First-principles data

With r2SCAN meta-GGA, we obtain for monoclinic Sc6SbP3S2 [C2/m] a volume of the conventional unit cell of 469.2 Å³ and a number of atoms in the cell of 24.

Calculations on Au5Ga2SnPb [Cm] with optPBE-vdW yield a volume of the conventional unit cell of 395.5 Å³ and a number of atoms in the cell of 18.

With DFT (PBEsol), we obtain for tetragonal Sr2YO3F [P4/nmm] a volume of the conventional unit cell (14 atoms) of 234.2 Å³.

Calculations on tetragonal InSe (indium monoselenide) [I4/mmm] with DFT (PBEsol) yield a volume of the conventional unit cell of 194.5 Å³ and a number of atoms in the cell of 8.

With r2SCAN meta-GGA, we obtain for orthorhombic CsRbNiO3 [Ama2] a volume of the conventional unit cell of 501.1 Å³, a number of atoms in the cell of 24 and a volume per atom of 20.88 Å³.

Calculations on monoclinic Ag2TeO3 (silver tellurite) [P2_1/c] with r2SCAN meta-GGA yield a volume of the conventional unit cell of 367.0 Å³, a number of formula units Z of 4 and a volume per atom of 15.29 Å³.

Calculations on cubic Rh5Pd3P4 [P-43m] with r2SCAN meta-GGA yield a volume of the conventional unit cell of 172.2 Å³ and a number of formula units Z of 1.

With r2SCAN meta-GGA, we obtain for monoclinic ThNb4C5 [C2/m] a volume of the conventional unit cell (Z = 2) of 258.2 Å³.

With r2SCAN meta-GGA, we obtain for monoclinic Ca2CoIrO6 [P2_1/c] a volume of the conventional unit cell of 224.8 Å³, a number of atoms in the cell of 20 and a volume per atom of 11.24 Å³.

Calculations on CaC2-type barium carbide with r2SCAN meta-GGA yield a volume of the conventional unit cell of 138.8 Å³ and a number of atoms in the cell of 6.

With PBE+U, we obtain for olivine-type lithium nickel phosphate a volume of the conventional unit cell (Z = 4) of 283.1 Å³ and a volume per atom of 10.11 Å³.

Calculations on tetragonal MoB (molybdenum monoboride) [I4_1/amd] with r2SCAN+SOC yield a volume of the conventional unit cell (16 atoms) of 164.7 Å³.

With MACE-MPA-0 (machine-learned potential), we obtain for tetragonal Ba2PbTiO6 [P4/mmm] a volume of the conventional unit cell of 147.5 Å³, a number of atoms in the cell of 10 and a volume per atom of 14.75 Å³.

With r2SCAN meta-GGA, we obtain for tetragonal AuSn3 [I4/mmm] a volume of the conventional unit cell of 206.3 Å³ and a number of formula units Z of 2.

With r2SCAN meta-GGA, we obtain for orthorhombic TiSi3O8 [Fmm2] a volume of the conventional unit cell (48 atoms) of 922.1 Å³.

Calculations on VMo2PtTe8 [P2/m] with r2SCAN+rVV10 yield a volume of the conventional unit cell of 319.4 Å³, a number of atoms in the cell of 12 and a volume per atom of 26.62 Å³.

With r2SCAN meta-GGA, we obtain for MgAl10O16 [Cm] a volume of the conventional unit cell of 502.2 Å³ and a number of atoms in the cell of 54.

With SevenNet-0+D3(BJ) (machine-learned potential), we obtain for monoclinic Sr2Zr3O8 [C2/m] a volume of the conventional unit cell of 403.5 Å³ and a number of atoms in the cell of 26.

Calculations on ordered Hf0.5Zr0.5O2 [P-4m2] with DFT (PBEsol) yield a volume of the conventional unit cell of 65.93 Å³ and a number of atoms in the cell of 6.

With HSE06 hybrid DFT, we obtain for orthorhombic Li2SrAsH [Cmcm] a volume of the conventional unit cell of 343.1 Å³, a number of atoms in the cell of 20 and a volume per atom of 17.15 Å³.

Calculations on tetragonal NaLiSe [P4/nmm] with DFT (PBEsol) yield a volume of the conventional unit cell (6 atoms) of 118.3 Å³ and a volume per atom of 19.72 Å³.

Calculations on tetragonal Ti3Mo5 [P4/mmm] with PET-MAD-S 1.6 (machine-learned potential) yield a volume of the conventional unit cell of 127.7 Å³ and a number of atoms in the cell of 8.

With r2SCAN meta-GGA, we obtain for orthorhombic Y2OsC2 [Pnma] a volume of the conventional unit cell (20 atoms) of 324.0 Å³ and a volume per atom of 16.20 Å³.

Calculations on CdSe [Fm-3m] with r2SCAN meta-GGA yield a volume of the conventional unit cell (8 atoms) of 183.8 Å³.